crystal, space group, theory, result
Ca3Fe2Si3O12, Ia-3d, r2SCAN+U shifted to the HSE06 gap, onset of direct absorption at 10 per μm 4.44 eV; direct absorption at 589 nm 0.00 per μm; efficiency of an ideal solar cell 0.5 μm thick by direct absorption 0.0 %
monoclinic AgBi2TaO6, P21/c, r2SCAN meta-GGA, electron effective mass 0.47 m_e